First-principles data

r2SCAN meta-GGA gives Bi3MnO7 (bismuth manganese oxide) (Pm) a maximum spin-wave velocity of 4.9 km s⁻¹ and a minimum spin-wave velocity of 2.9 km s⁻¹.